Calculated properties

According to DFT (PBEsol), Be<sub>9</sub>N<sub>2</sub>O<sub>6</sub> [#194] has a net magnetic moment of 0.00 μB per formula unit.
According to revPBE, Co<sub>3</sub>Ir [#187] has a net magnetic moment of 5.39 μB per formula unit.
According to r2SCAN meta-GGA, N<sub>6</sub>TaY<sub>5</sub> [#194] has a net magnetic moment of 0.00 μB per formula unit.
According to r2SCAN+rVV10, CsCuS<sub>3</sub>Sn [#17] has a net magnetic moment of 0.00 μB per formula unit.